Computed values

Compound & Symmetry & System & Theory & Remark & Result \\
\hline
CeFeCl$_6$ & No. 12 & - & r2SCAN+U+rVV10 & - & Neel temperature 5.7 K; mean field temperature 13 K; Curie Weiss temperature 4.6 K \\
VFeRhZn & No. 216 & - & r²SCAN & - & log moment slope with log volume 2.44; hydrostatic bulk modulus 177 GPa \\
Ti$_5$Ru$_6$Al & No. 71 & - & r²SCAN & - & energy of formation -0.86 eV per atom \\
Y$_4$Pt$_3$Zn & No. 25 & - & r²SCAN & - & elastic constant (C44) 41.7 GPa; elastic constant (C55) 23.5 GPa; elastic constant (C66) 43.6 GPa \\
spinel CdCr$_2$Se$_4$ & - & - & optB88-vdW & - & isotropic shear modulus 24.2 GPa; isotropic Young's modulus 65.0 GPa; isotropic Poisson's ratio 0.342; elastic constant C11 89.4 GPa; elastic constant C12 58.3 GPa; elastic constant C13 58.3 GPa \\
Ti$_5$Ru$_4$Zn & No. 123 & - & r²SCAN & - & superconducting temperature at other mu star (0.10) 0.00 K; superconducting temperature at other mu star (0.16) 0.00 K \\
Sc$_2$Pt & No. 62 & - & r²SCAN & - & resistivity rise at 300 K 0.36 % per K; resistivity at 77 K 20 μΩ cm; resistivity of 8nm wire along best of three axes at 300 K 100 μΩ cm; current weighted mean free path at 300 K 2.0 nm; Drude lifetime at 300 K 9.0 fs; electronic thermal conductivity by Wiedemann Franz at 300 K 6.4 W/(m K) \\
MgCd3Te4 & P-43m & (210) surface, ending in Cd (out of MgCd) over half a plane of Te, half a plane of Cd and 2 Te, from the bulk band edges & r2SCAN+rVV10 & - & surface ionization energy 5.47 eV \\
SnSeS & P63mc & - & r2SCAN+rVV10 & - & highest phonon frequency 328 cm-1; mean phonon frequency 172 cm-1; Debye temperature of the mean phonon frequency 329 K; widest phonon gap 8 cm-1; zero point energy 31.9 meV/atom; isochoric specific heat at 298 K 0.305 J/(g K) \\
Hf5Re4In & P4/mmm & - & r²SCAN & - & energy of formation -0.37 eV per atom \\
Sr2Co3O3S2 & Pbam & - & GGA-PBEsol & not the ground state & density of states within about 0.4 eV of the Fermi level 0.856 states/eV per atom; spin polarisation near the Fermi level -39.28 %; largest spin moment on one atom 1.723 μB \\
CuAlTeSe & No. 9 & Si substitutional on Al & HSE & further charges may be stable & transition level above valence band (+1/-1) 1.45 eV; transition level below conduction band (+1/-1) 0.71 eV \\
HgZn3SeTe3 & R3m & - & PET-OMat-S (machine-learned potential) & - & bulk modulus 41 GPa \\
TlKHgTe & No. 216 & - & GGA-PBEsol & - & hole mass (harmonic mean over directions) 0.768 m_e; shear modulus (Hill average) 4.64 GPa; Young's modulus (Hill average) 13.04 GPa; elastic constant C11 31.23 GPa; elastic constant C12 19.02 GPa \\
inverse spinel NiFe2O4 & Imma & - & r2SCAN+U & - & lowest optical vibration at Γ 149 cm⁻¹ \\
BiZn$_2$VO$_6$ & No. 2 & N substitutional on O, crystallographic site 2i, (x, y, z) = (0.44, 0.62, 0.19) & r2SCAN with HSE06 band edges & - & unpaired electrons (charge +1) 0.00; unpaired electrons (charge 0) 1; unpaired electrons (charge -1) 0.00 \\
alpha′-Ag$_3$In & No. 221 & - & r²SCAN & - & absorption of a small sphere in water (400 to 700 nm) 20 μm²/μm³; absorption of a small sphere in water (700 to 1350 nm) 1.7 μm²/μm³ \\
Tm3S4 & Pmmm & - & r2SCAN+rVV10 & 4f levels left out & calculated band gap 0.00 eV \\
cubic NbC & - & (110) surface plane, outermost layer NbC, subsurface NbC & r²SCAN & - & outer atoms move out from slab middle (Nb) -0.19 Å; outer atoms move out from slab middle (C) -0.01 Å \\
ZrCl & No. 164 & - & r2SCAN+rVV10 & - & shear modulus 22.8 GPa; Young's modulus 59.0 GPa; Poisson ratio 0.29; density 4.75 g/cm³; hydrostatic bulk modulus 40.9 GPa \\
Ca3Au on GaSb(001) & - & - & r²SCAN & - & interface energy -1.32 J/m² \\
RbCeAuTe$_3$ & No. 63 & - & r2SCAN+rVV10 & - & energy above hull 11 meV/atom; cohesive energy 3.88 eV/atom; density 6.65 g/cm³; formation energy with spin-orbit coupling -1.127 eV/atom \\
SmBO$_3$ & No. 15 & element: O, temperature: 1200, vacancies: 2 & PET-OMat corrected by r2SCAN, by classical dynamics & - & log10 of O's tracer diffusion coefficient (or its upper limit) at 1200 K with 2% of its sites empty, in dynamics under a potential corrected by DFT -6.83 cm²/s; log ionic conductivity of O (or its upper limit) at 1200 K with 2% of its sites empty -1.54 log₁₀ of S/cm; activation energy of O's diffusion with 2% of its sites empty, in dynamics under a potential corrected by DFT 0.69 eV \\
Cu$_2$MgSiS$_4$ & No. 121 & N substitutional on S, in the growth limit that most favours this defect & r2SCAN with HSE06 band edges & further charges may be stable & formation energy with Fermi level at valence band top (charge 0) 2.52 eV; formation energy with Fermi level at valence band top (charge -1) 3.29 eV \\